Computed values

Calculations on a neutral arsenic antisite on the gallium site (site 7 of 7) in monoclinic Ga7P4As3 [No. 8] (42-atom cell) with TPSSh yield a calculated max. energy gap near EF of 0.805 eV and a calculated ε(lowest unoccupied) − ε(highest occupied) of 0.805 eV.

Calculations on a neutral zinc-site vacancy in tetragonal ZnCN2 [No. 122] (Zn-rich) with r2SCAN yield a defect formation energy without geometry optimisation of 5.88 eV and a change in net magnetic moment of 2 Bohr magnetons.

Calculations on tetragonal Mg4HfIn5 [No. 123] with r2SCAN yield a ρλ along the worst axis of 17.8 ×10⁻¹⁶ Ω m².

Calculations on orthorhombic TiFeSi [No. 62] with r2SCAN yield a ρλ along the worst axis of 52.6 ×10⁻¹⁶ Ω m² and a current spin polarization of -37 %.

Calculations on CdI2-type TiCl2 [No. 164] with HSE06 yield an a of 3.700 angstrom and a c-axis length of 6.765 angstrom. As measured, it has a = 3.561, c = 5.875 Å.

Calculations on eta-Hf3N2 [No. 166] with r2SCAN yield an elastic stiffness C11 of 441 GPa, an elastic stiffness C12 of 106 GPa, an elastic stiffness C13 of 124 GPa, an elastic stiffness C33 of 415 GPa, an elastic stiffness C44 of 143 GPa and an elastic stiffness C14 of -25.5 GPa.

Calculations on MgCo2RuC [P4/mmm] with r2SCAN yield an elastic stiffness C11 of 321 GPa, an elastic stiffness C12 of 88.5 GPa, an elastic stiffness C13 of 92.0 GPa, an elastic stiffness C33 of 469 GPa, an elastic stiffness C44 of 61.9 GPa and an elastic stiffness C66 of 38.8 GPa.

With Boltzmann equation in the hybrid HSE06, we obtain for spinel MgCr2O4 a mean phonon Γ/ω (HSE06, 300 K) of 0.4 %.

With r2SCAN with HSE06 band edges, we obtain for a fluorine dopant on an oxygen site in triclinic Ba3(VO)2(PO4)4 [No. 2] (site 2i at 0.27 0.69 0.98, in equilibrium with the phases into which the crystal would decompose) (remark: further charges may be stable) a defect formation energy ΔHD,q (q = +1, EF = EV) of -1.66 eV and a defect formation energy ΔHD,q (q = 0, EF = EV) of 0.56 eV.

Calculations on cubic LiRa2RuO6 [No. 225] with HSE06 yield a calculated smallest valence-to-conduction band separation at the same k-point of 0.45 eV.

With r2SCAN, we obtain for Ca3Rh4Si4 [I-43m] an electronic DOS at the Fermi energy of 0.36 per eV per atom.

Calculations on monoclinic Na4Yb2GeP4 [No. 9] with r2SCAN yield a net spin magnetisation including spin-orbit coupling of 0.01 μB per formula unit.

Calculations on orthorhombic Nb5Zn [No. 65] with r2SCAN yield a 450 nm reflectance of 54 %, a 550 nm reflectance of 62 %, a 633 nm reflectance of 66 % and a 650 nm reflectance of 66 %.

With r2SCAN, we obtain for Hf3Ru on a-ZrO2 (remark: a learned potential made the glass) a vacuum work function of the separated metal slab of 3.65 eV and an ideal work of separation with unrelaxed surfaces of 3.98 J m-2.

With r2SCAN, we obtain for cubic Hg6TiP4Cl7 [No. 205] a formation energy relative to the convex hull of 0.0 meV/atom, a cohesive energy per atom of 2.48 eV per atom, a calculated density of 6.46 g/cc and a formation enthalpy with spin-orbit coupling of -0.816 eV per atom.

Calculations on monoclinic Ti6C3O2N [No. 12] with r2SCAN yield a plasma energy of 4.29 eV, a Fermi-surface rms average of vF of 4.80 ×10⁵ m/s, an electrical resistivity times electron MFP of 13.6 ×10⁻¹⁶ Ω m², a minimum unscreened plasma frequency of 3.15 eV, a highest plasma frequency ωp in any direction of 4.88 eV and a product of resistivity and electron mean free path along the most favourable axis of 11.0 ×10⁻¹⁶ Ω m².